DFT results

## Ca₂NiVO₆ (P2₁/m)
r2SCAN+U results
relative change in magnetic moment per unit volumetric strain, (dM/M)/(dV/V): 1.80
incompressibility K: 168 GPa

## NiSe₂O₅ (C2/c)
r2SCAN+U+rVV10 results
EFG V_zz (Ni): 14.2 ×10²¹ V/m²
Ni quadrupolar asymmetry parameter η_Q: 0.07
magnitude of e²qQ/h at the Ni site: 55.8 MHz
highest-frequency Ni NQR line: 27.9 MHz
EFG V_zz (Se): -41.0 ×10²¹ V/m²
Se quadrupolar asymmetry parameter η_Q: 0.51

## Na2Pr4O2Cl9 (P21/m)
DFT-r2SCAN results
elastic stiffness C46: 1.0 GPa

## Y₅Ir₁₉P₁₂ (P6̄2m)
DFT-r2SCAN results
Y 4d PDOS per atom integrated over occupied states: 2.3
centroid of the occupied Y 4d PDOS (E_F = 0): -3.77 eV
Ir 5d PDOS per atom integrated over occupied states: 7.9
centroid of the occupied Ir 5d PDOS (E_F = 0): -4.09 eV
P 3p PDOS per atom integrated over occupied states: 3.5
centroid of the occupied P 3p PDOS (E_F = 0): -6.44 eV

## wurtzite ZnS (P63mc), (21-30) surface, ending in ZnS over ZnS, from the bulk band edges
DFT-HSE06 results
E_vac − E_VBM: 6.75 eV
lab value: ZnS (phase not stated): surface ionisation energy 7.5 eV

## AlV3O6 (R3)
DFT-PBEsol results
remark: not the ground state
frequency of the lowest Γ-point optical mode (negative values denote imaginary frequencies): 170.7 cm^-1

## Ti₅MnPt₆ (Immm)
DFT-r2SCAN results
shear modulus of elasticity: 96.4 GPa
Young modulus: 250 GPa
lateral contraction ratio ν: 0.29
mass per unit volume: 13.3 g/cm³
incompressibility K: 202 GPa
A^U: 0.70

## AgIn₂AsS₂ (I4̄m2)
r2SCAN+rVV10 shifted to the HSE06 gap results
calculated energy difference ΔE (absorption onset minus band gap): 0.02 eV
lowest photon energy with direct absorption coefficient α_dir ≥ 10 μm⁻¹: 2.32 eV
589 nm absorption coefficient due to k-conserving transitions: 7.6 per μm
ideal solar cell efficiency η (thickness L = 0.5 μm, direct absorption): 25.1 %

## RbSbS₃ (P2₁)
diffusion Monte Carlo on cohesion (with LDA's fixed nodes, against r2SCAN+rVV10) results
change in cohesive energy on going from DFT to diffusion QMC: -0.10 eV per atom

## MnRh₆Cu (P4/mmm)
DFT-r2SCAN results
atomic volume: 13.5 Å³/atom

## Gd₃InS₆ (Pnnm)
r2SCAN shifted to the HSE06 gap results
calculated energy difference ΔE (absorption onset minus band gap): 0.56 eV
lowest photon energy with direct absorption coefficient α_dir ≥ 10 μm⁻¹: 3.11 eV
589 nm absorption coefficient due to k-conserving transitions: 0.74 per μm
ideal solar cell efficiency η (thickness L = 0.5 μm, direct absorption): 15.4 %

## SrLu₂S₂H₄ (I4/mmm)
PBEsol+D3(BJ)+SOC results
bulk modulus K: 84 GPa